Computed values

We ran r²SCAN+U on LiAg2NiSbO5 (#12) and found that its unit cell volume (Z = 4) is 509.2 Å³. We ran GGA-PBE on GeSi3 (C2) and found that its volume of the conventional unit cell is 307.0 Å³, its number of formula units Z is 4 and its volume per atom is 19.19 Å³. When Y4GeS3 (#166) is calculated with GGA-PBEsol, the unit cell volume (hexagonal axes, 24 atoms) is 514.8 Å³. We ran PET-MAD-S 1.6+D3(BJ) (machine-learned potential) on In2Ga3AlAs3P3 (#1) and found that its conventional cell volume (Z = 1) is 274.7 Å³ and its volume per atom is 22.89 Å³. When CuPt-ordered AlGaAs2 (#160) is calculated with GFN1-xTB (tight binding), the unit-cell volume (hexagonal axes) is 273.8 Å³ and the number of formula units Z is 3. We ran SevenNet-0 (machine-learned potential) on HfGeO4 (#30) and found that its unit-cell volume (Z = 2) is 131.2 Å³. We ran GGA-PBEsol on ZnSnO3 (R32) and found that its unit cell volume (hexagonal axes, Z = 6) is 343.1 Å³. When Re2P (Pnma) is calculated with r²SCAN, the unit cell volume (12 atoms) is 163.7 Å³ and the volume per atom is 13.64 Å³. When Fr3NpF6 (C2/m) is calculated with r²SCAN, the unit cell volume is 532.2 Å³ and the number of formula units Z is 2. When AgSb2Te4 (#166) is calculated with optB88-vdW, the conventional cell volume (hexagonal axes) is 657.4 Å³ and the number of atoms in the cell is 21. We ran r²SCAN on MnScInS4 (Imma) and found that its unit cell volume is 610.1 Å³ and its number of formula units Z is 4. We ran PET-OMat-S (machine-learned potential) on Ga2AlB2As5 (R3m) and found that its unit cell volume (hexagonal axes) is 589.3 Å³, its number of atoms in the cell is 30 and its volume per atom is 19.64 Å³. We ran MACE-MPA-0 (machine-learned potential) on HfC2 (P6/mmm) and found that its volume of the unit cell is 27.68 Å³ and its number of atoms in the cell is 3. We ran r²SCAN on intermetallic LiMnIr6 (#47) and found that its cell volume V (Z = 1) is 109.8 Å³. When In3O (P-3m1) is calculated with r²SCAN, the unit cell volume (Z = 4) is 338.4 Å³ and the volume per atom is 21.15 Å³. We ran GFN1-xTB (tight binding) on Al5InP4As2 (#8) and found that its cell volume V (24 atoms) is 533.9 Å³. We ran EAM (force field) on Co2AgCu (P-6m2) and found that its cell volume is 52.08 Å³, its number of atoms in the cell is 4 and its volume per atom is 13.02 Å³. When B5N4P (#82) is calculated with PET-MAD-S 1.6+D3(BJ) (machine-learned potential), the unit cell volume (Z = 2) is 139.3 Å³. When ZrTiSeS3 (#38) is calculated with GGA-PBEsol, the cell volume V is 258.6 Å³, the number of atoms in the cell is 12 and the volume per atom is 21.55 Å³. We ran r²SCAN on SrCa5Cd4 (P4/mmm) and found that its cell volume V is 319.1 Å³ and its number of atoms in the cell is 10. We ran rVV10 on thiourea (CH4N2S) phase VI and found that its volume of the conventional unit cell (Z = 12) is 1006 Å³ and its volume per atom is 10.48 Å³. We ran PET-OMAD-S+D3(BJ) (machine-learned potential) on the yttrium gallium indium nitride Y3Ga3In2N8 (#10) and found that its unit cell volume is 194.0 Å³, its number of atoms in the cell is 16 and its volume per atom is 12.12 Å³. We ran r²SCAN on Li7BaZn (Pmm2) and found that its volume of the unit cell is 222.5 Å³ and its number of atoms in the cell is 9. When the uranium nickel arsenide UNi2As2 (#129) is calculated with r²SCAN, the volume of the conventional unit cell (Z = 2) is 161.7 Å³. We ran BLYP on intermetallic VIr3 (#221) and found that its conventional cell volume (Z = 1) is 58.92 Å³. When intermetallic VFeGa (#107) is calculated with BLYP, the unit cell volume (6 atoms) is 79.26 Å³. When the hafnium molybdenum nitride HfMoN2 (#174) is calculated with MACE-MPA-0 (machine-learned potential), the unit cell volume is 138.8 Å³, the number of atoms in the cell is 12 and the volume per atom is 11.56 Å³. When Ca2LaNbO6 (C2/m) is calculated with r²SCAN, the cell volume V is 286.2 Å³ and the number of atoms in the cell is 20. We ran r²SCAN on the titanium niobium germanide Ti3NbGe2 (#189) and found that its volume of the unit cell (Z = 3) is 293.9 Å³ and its volume per atom is 16.33 Å³. We ran HSE on 2H-AuAlO2 and found that its volume of the unit cell (Z = 2) is 88.88 Å³. We ran r²SCAN+U on the barium copper scandium oxide Ba3Cu3Sc4O12 (#140) and found that its unit cell volume is 1191 Å³, its number of formula units Z is 4 and its volume per atom is 13.53 Å³. When the lanthanum nickel indium oxide La2NiInO6 (#2) is calculated with r²SCAN+U, the conventional cell volume is 256.4 Å³ and the number of atoms in the cell is 20.